Computed values

| compound | symmetry | theory | result |
|---|---|---|---|
| SbNS2F6 | C2/m | r2SCAN+rVV10 | unit cell volume (20 atoms) 320.4 Å³; volume per atom 16.02 Å³ |
| Cr2GeC MAX phase | - | r2SCAN+D4 | unit cell volume 92.80 Å³; number of atoms in the cell 8; volume per atom 11.60 Å³ |